Computed values

* PdF2-type MgF$_{2}$, conduction electrons: HSE06 + SOC Seebeck coefficient at 900 K (doping 1e+18 per cm³) -549 μV/K, Seebeck coefficient at 900 K (doping 1e+19 per cm³) -352 μV/K, Seebeck coefficient at 900 K (doping 1e+20 per cm³) -168 μV/K
* K$_{3}$MoO$_{3}$(PO$_{4}$) (No. 12), hole carriers: HSE06 + SOC (remark: The holes are so heavy that they may hop rather than move in bands, which the calculation assumes) Seebeck coefficient at 900 K (doping 1e+18 per cm³) 790 μV/K, Seebeck coefficient at 900 K (doping 1e+19 per cm³) 592 μV/K, Seebeck coefficient at 900 K (doping 1e+20 per cm³) 393 μV/K, Seebeck coefficient at 900 K (doping 1e+21 per cm³) 194 μV/K
* K$_{3}$(SeO$_{4}$)F (No. 140), hole carriers: HSE06 + SOC Seebeck coefficient at 900 K (doping 1e+18 per cm³) 845 μV/K, Seebeck coefficient at 900 K (doping 1e+19 per cm³) 646 μV/K, Seebeck coefficient at 900 K (doping 1e+20 per cm³) 448 μV/K, Seebeck coefficient at 900 K (doping 1e+21 per cm³) 248 μV/K
* RbScCr2O8 (C2/m), electrons: r2SCAN + SOC Seebeck coefficient at 900 K (doping 1e+18 per cm³) -762 μV/K, Seebeck coefficient at 900 K (doping 1e+19 per cm³) -564 μV/K, Seebeck coefficient at 900 K (doping 1e+20 per cm³) -368 μV/K, Seebeck coefficient at 900 K (doping 1e+21 per cm³) -184 μV/K